compound; space group; functional; result
monoclinic BiAsTeS2; P21/c, No. 14; r2SCAN; "cell volume V 572.4 Å³; number of atoms in the cell 20"
rhombohedral TlSrSCl; R3m, No. 160; r2SCAN; "cell volume V (hexagonal axes) 374.6 Å³; number of formula units Z 3; volume per atom 31.21 Å³"
tetragonal K2MgHfTe4; I-42m, No. 121; PBEsol; "cell volume V 531.5 Å³; number of atoms in the cell 16"
tetragonal Cs2ClBr; P4/mmm, No. 123; LDA; cell volume V (4 atoms) 164.3 Å³
TaPtS3Se; P3m1; SCAN+rVV10; "cell volume V 118.6 Å³; number of atoms in the cell 6"
CuGe2As3; Cm; PET-OMat-S (machine-learned potential); "cell volume V (Z = 2) 275.2 Å³; volume per atom 22.93 Å³"
monoclinic Mg3BiI3; Pm, No. 6; PBEsol; "cell volume V (7 atoms) 278.8 Å³; volume per atom 39.83 Å³"
tetragonal Sc2GaC2; I4/mmm, No. 139; r2SCAN; cell volume V (Z = 2) 137.4 Å³
tetragonal LiTlSe; P4/nmm, No. 129; r2SCAN; "cell volume V 146.5 Å³; number of formula units Z 2; volume per atom 24.42 Å³"
orthorhombic In2SbAs; P212121, No. 19; r²SCAN+rVV10; "cell volume V 490.9 Å³; number of formula units Z 4"
In2AlAs3; P3m1; PBEsol; cell volume V (Z = 1) 157.8 Å³
tetragonal SrCdAg5; I-4m2, No. 119; HSE06; "cell volume V 301.0 Å³; number of atoms in the cell 14"
triclinic Y4Ti3O12; P-1, No. 2; r2SCAN; "cell volume V 479.6 Å³; number of atoms in the cell 38"
matlockite-type bismuth oxide iodide; -; PBEsol; "cell volume V (6 atoms) 147.4 Å³; volume per atom 24.56 Å³"
rhombohedral calcium orthotellurate; R-3, No. 148; PBEsol; cell volume V (hexagonal axes, 60 atoms) 837.6 Å³
cubic manganese hexafluorotitanate; Fm-3m, No. 225; r²SCAN+rVV10; "cell volume V 493.1 Å³; number of formula units Z 4; volume per atom 15.41 Å³"
rhombohedral Ca3LaP3; R3c, No. 161; r2SCAN; cell volume V (hexagonal axes, Z = 6) 1040 Å³
cubic TaPtAl; F-43m, No. 216; r²SCAN+SOC; cell volume V (Z = 4) 219.2 Å³
alpha-Bi2O3; P21/c; PBE; "cell volume V 346.8 Å³; number of atoms in the cell 20"
trigonal YScCu2O4; P-3m1, No. 164; r²SCAN+rVV10; cell volume V (8 atoms) 111.3 Å³
trigonal Pd3MgCu2; P-3m1, No. 164; r²SCAN+D3(BJ); "cell volume V 83.44 Å³; number of formula units Z 1; volume per atom 13.91 Å³"
trigonal CaCu2S2; P-3m1, No. 164; HSE06; "cell volume V 87.36 Å³; number of atoms in the cell 5"
orthorhombic TaSi; Pnma, No. 62; r2SCAN; cell volume V (Z = 4) 121.1 Å³
tetragonal TiVNi2Si4; P4/mmm, No. 123; HSE06; "cell volume V 97.16 Å³; number of formula units Z 1; volume per atom 12.15 Å³"